Calculated properties

We ran PBEsol+DMFT on Co4Pt3Ni (#71) and found that its electronic heat capacity coefficient is 158.96 mJ/(mol K²). We ran PBEsol+DMFT on CoNi (Pmma) (at 5 GPa) and found that its electronic heat capacity coefficient is 43.52 mJ/(mol K²). We ran PBEsol+DMFT on MnCoB2 (#26) (at 4 gigapascals) and found that its electronic heat capacity coefficient is 16.124 mJ/(mol K²). When a (100)-oriented Co2B surface (#140) (thickness t = 4.9 Å) is calculated with PBEsol+DMFT, the electronic heat capacity coefficient is 53.04 mJ/(mol K²).